We ran AM05 on Al3Cu3NbTa (P4mm, no. 99) and found that its unit-cell volume is 116.0 Å³, its number of formula units Z is 1 and its volume per atom is 14.50 Å³. When TiTa2SiC4 (P3m1, no. 156) is calculated with vdW-DF3-opt1, the unit-cell volume is 102.9 Å³, the number of atoms in the cell is 8 and the volume per atom is 12.86 Å³. When MoTiS2 (P-6m2, no. 187) is calculated with r2SCAN, the unit-cell volume is 58.24 Å³, the number of formula units Z is 1 and the volume per atom is 14.56 Å³. When In4As3P (P-43m, no. 215) is calculated with PBE, the unit-cell volume is 228.9 Å³ and the number of formula units Z is 1. We ran r2SCAN+rVV10 on Ru4GaGe3 (P4/mmm) and found that its unit-cell volume is 107.6 Å³ and its number of formula units Z is 1. We ran PET-MAD-S 1.6 (machine-learned potential) on LaSbTe (P4/nmm, no. 129) and found that its unit-cell volume is 189.9 Å³ and its number of atoms in the cell is 6. We ran r2SCAN+D3(BJ) on USbAsO6 (Cm, no. 8) and found that its unit-cell volume (18 atoms) is 256.8 Å³ and its volume per atom is 14.27 Å³. We ran r2SCAN on Zn3RuLa4 (I4/mmm, no. 139) and found that its unit-cell volume (Z = 2) is 404.8 Å³ and its volume per atom is 25.30 Å³.